Calculated properties

When Ga2Se3 (space group P61) is calculated with HSE06 hybrid DFT, the cell volume V (Z = 6) is 765.7 Å³.
When Al$_4$Ga$_2$Be$_2$O$_{11}$ (space group No. 15) is calculated with r2SCAN meta-GGA, the cell volume V is 652.8 Å³ and the number of atoms in the cell is 76.
We ran optB88-vdW on PbHg2ZnS4 (space group Pmm2) and found that its cell volume V is 215.8 Å³ and its number of formula units Z is 1.
We ran PET-MAD-S 1.6 (machine-learned potential) on CdN$_6$ (space group No. 5) and found that its cell volume V is 392.9 Å³ and its number of atoms in the cell is 28.
We ran r2SCAN meta-GGA on Al$_4$InPt$_3$Sr$_2$ (space group No. 115) and found that its cell volume V (10 atoms) is 206.5 Å³ and its volume per atom is 20.65 Å³.
When MnFeF4 (space group Cmmm) is calculated with MACE-MPA-0 (machine-learned potential), the cell volume V (Z = 2) is 162.4 Å³ and the volume per atom is 13.53 Å³.
When Ta$_4$AgS$_8$ (space group No. 194) is calculated with r2SCAN meta-GGA, the cell volume V (26 atoms) is 519.0 Å³ and the volume per atom is 19.96 Å³.
When SnTlF$_3$ (space group No. 38) is calculated with r2SCAN+rVV10, the cell volume V (Z = 2) is 195.5 Å³.